First-principles data

* MnSeO3 in Pnma: r2SCAN+U antiferromagnetic ordering temperature 39 K, mean-field ordering temperature 53 K, Curie–Weiss temperature -54 K, spin-wave bandwidth 5.6 meV, highest magnon speed 2.1 km s⁻¹; vs experiment: Néel temperature 53.5 K (distorted perovskite, neutron powder diffraction), Curie-Weiss temperature -80 K (orthorhombic, distorted perovskite type)